Task: estimate the DFT (r2SCAN) result for ScAl₃C₂O₂ [P3m1, trigonal].
Answer: total magnetic moment per formula unit 0.00 μB

Task: estimate the DFT (r2SCAN) result for Li₂VTeO₆ [Pnn2, orthorhombic].
Answer: net moment 0.00 μB/formula unit

Q: What does DFT (r2SCAN) give for Ni₂Cu₇ [P-31m, trigonal]?
A: The total spin moment is 0.19 μB per formula unit.

Task: estimate the DFT (r2SCAN) result for LiPa₇As₄S₁₂ [P1, triclinic].
Answer: magnetic moment 0.00 μB per formula unit

Q: What does r2SCAN+rVV10 give for BaSi₇P₁₀ [P1, triclinic]?
A: The net moment is 0.00 μB/formula unit.

Q: What does r2SCAN+D4 give for Br₂O [I4₁/amd, tetragonal]?
A: The magnetic moment per formula unit is 0.00 μB.

Q: What does DFT (r2SCAN) give for Sr₄Ta₂O₉ [P-3c1, trigonal]?
A: The total magnetic moment per formula unit is 0.00 μB.

Q: What does DFT (PBE) give for RbBF₄ [I4₁/amd, tetragonal]?
A: The total magnetic moment per formula unit is 0.00 μB.

Q: What does hybrid DFT (HSE06) give for Mn₂InGa [P4/mmm, tetragonal] (remark: another spin order may be lower)?
A: The total spin moment is 8.39 μB per formula unit.

Task: estimate the DFT (r2SCAN) result for Pa3O8 [P-62m] (remark: the magnetic order is undecided).
Answer: net moment per formula unit 0.00 μB

Q: What does DFT (r2SCAN) give for EuCd2 [Imma] (remark: other calculations of this phase find no net moment)?
A: The magnetic moment per formula unit is 7.05 μB.

Q: What does TM give for CrHf₂NbN₄ [I-4m2, tetragonal] (remark: another spin order may be lower)?
A: The total spin moment per formula unit is 3.02 μB.

Q: What does DFT (r2SCAN) give for MgTiN2 [Pmmn]?
A: The total magnetic moment per formula unit is 0.00 μB.

Q: What does DFT (PBEsol) give for Zr₆Co₇Al₁₆ [Fm-3m, cubic]?
A: The total magnetic moment is 0.00 μB per formula unit.

Task: estimate the DFT (PBEsol) result for Li₂VFeS₄ [C2/m, monoclinic] (remark: another spin order may be lower).
Answer: total magnetic moment per formula unit 1.96 μB

Task: estimate the DFT (PBE) result for LaCrGe3 [P63/mmc] (remark: other calculations of this phase find no net moment).
Answer: net moment per formula unit 1.27 μB

Q: What does DFT (r2SCAN) give for RbYNi₄As₄ [P4/nmm, tetragonal]?
A: The magnetic moment per formula unit is 0.00 μB.

Task: estimate the PBE+U result for RbKCoF₅ [C2/m, monoclinic].
Answer: total magnetic moment 0.00 μB/formula unit

Q: What does DFT (r2SCAN) give for NaCaPt₂P₂ [Pmc2₁, orthorhombic]?
A: The magnetic moment is 0.00 μB/formula unit.

Q: What does SOGGA give for Sc2IrRuCo4C2 [I4/mmm] (remark: another spin order may be lower)?
A: The magnetic moment is 1.00 μB per formula unit.

Q: What does r2SCANh give for BeScAlS₄ [P2₁/c, monoclinic]?
A: The total spin moment is 0.00 μB per formula unit.

Task: estimate the r2SCAN+rVV10 result for PbZn(OH)₄ [C2, monoclinic].
Answer: net magnetic moment 0.00 μB/formula unit

Q: What does r2SCAN+rVV10 give for Tl₂ZrI₆ [R-3, rhombohedral]?
A: The net magnetic moment is 0.00 μB/formula unit.

Q: What does hybrid DFT (HSE06) give for AgMnSe₂ [P-3m1, trigonal]?
A: The total magnetic moment per formula unit is 4.0 μB.